Ni3Mg2Si Laves phase
functional: DFT (r2SCAN)
quadrupole coupling size (Ni): 15.4 MHz
highest NQR line (Ni): 8.85 MHz
field gradient Vzz (Si): -3.73 ×10²¹ V/m²
field gradient's asymmetry (Si): 0.00